DFT results

r2SCAN with HSE06 band edges predicts that lithium in an interstitial position in monoclinic V₂O₅ [Cc] (remark: further charges may be stable) has a zero phonon line (hole capture at charge 0) of 2.62 eV, a relaxation energy (hole capture at charge 0) of 0.58 eV, a mean phonon energy (hole capture at charge 0) of 100 meV, a lower bound on the Huang Rhys factor (hole capture at charge 0) of 5.8, a classical barrier to nonradiative capture (hole capture at charge 0) of 1.77 eV and an emission peak if radiative (hole capture at charge 0) of 2.03 eV.
r2SCAN+rVV10 predicts that orthorhombic Rb₂AgCrS₄ [Fddd] has a distance to the next valence band of its spin of 0.00 eV.
r2SCAN+U gives orthorhombic Cr₂SnTeO₈ [Cmmm] a Curie Weiss temperature of -27 K.
DFT-r2SCAN predicts that monoclinic Sc₂V₃Si₄ [P2₁/c] (remark: metallic, and in good metals electrons carry most of the heat) has a bulk over shear modulus of 1.26, a longitudinal sound speed of 8.04 km/s, a transverse sound speed of 5.00 km/s, a mean sound speed of 5.51 km/s, a Debye temperature of 667 K and a minimum lattice thermal conductivity of 1.7 W/(m K).
DFT-r2SCAN gives Mo5Re24 [I-43m] a states at Fermi level with spin-orbit coupling of 0.81 per eV per atom.
DFT-r2SCAN gives rhombohedral W₂Mo₅ [R3̄m] a permittivity at 633 nm (ε1) of 2.9 and a permittivity at 633 nm (ε2) of 30.
DFT-HSE06 predicts that the vacancy–tellurium complex (V_P–Te_P) in GaP (remark: Te_P–v_P can rearrange into a lower defect) has a metastable transition level above valence band (+2/+1) of 0.95 eV, a metastable transition level below conduction band (+2/+1) of 1.29 eV, a metastable transition level above valence band (+1/0) of 0.66 eV and a metastable transition level below conduction band (+1/0) of 1.58 eV.
r2SCAN shifted to the HSE06 gap predicts that orthorhombic CsAgF₅ [Immm] has an electronic permittivity of 18.1, a birefringence at long wavelengths of 5.070, a birefringence at 589 nm of 1.758, an onset of direct absorption at 1 per μm of 1.43 eV and a theoretical onset above band gap of 0.06 eV.
DFT-HSE06 predicts that tetragonal FePdOTe [P4/nmm] has a theoretical band gap of 0.00 eV.
r2SCAN+rVV10 gives rhombohedral Nd₂(C₃H₂O₆)₃·6H₂O [R32] (remark: 4f levels left out) an exfoliation energy of 43.3 meV/Å², an exfoliation energy of 66 meV/atom, an exfoliation energy without relaxing the layer of 84.3 meV/Å² and a layer ionisation energy of 6.47 eV.
MACE-MPA-0 (machine-learned potential) predicts that Ga4In2PSb5 [P3m1] (-1.2% biaxial strain in the (11-20) plane) has a lowest optical phonon at the zone centre (negative if imaginary) of 24.84 cm⁻¹.
DFT-HSE06 predicts that the (010) beta-BaP₂O₆ surface (top layer O, then P and 2 O, from the bulk band edges) has a surface electron affinity of 2.50 eV.
DFT-r2SCAN predicts that orthorhombic LaTa₃O₉ [Pnma] has a highest phonon frequency of 906 cm-1, a mean phonon frequency of 364 cm-1, a Debye temperature of the mean phonon frequency of 699 K, a widest phonon gap of 0 cm-1, a zero point energy of 67.8 meV/atom and an isochoric specific heat at 298 K of 0.297 J/(g K).
DFT-HSE06 gives the vacancy–arsenic complex (V_Si–As_Si) in 4H-SiC [P6₃mc] (remark: As_Si–v_Si(0) can rearrange into a lower defect; As_Si–v_Si can rearrange into a lower defect; v_Si can rearrange into a lower defect) a binding energy (positive if they attract) (Fermi level at mid-gap) of 0.51 eV and a binding energy (positive if they attract) (between neutral defects) of 2.36 eV.
DFT-r2SCAN predicts that orthorhombic Rb₂BiMoO₄(PO₄) [Ibca] (T = 300 K) has a lattice thermal conductivity (b) of 0.78 W/(m K) and a lattice thermal conductivity (c) of 0.58 W/(m K).
r2SCAN with the RPA's correction predicts that cubic Mn₅Co₃ [Im3̄m] has a mean energy of a set of vacancies with the RPA's correction of 1.74 eV.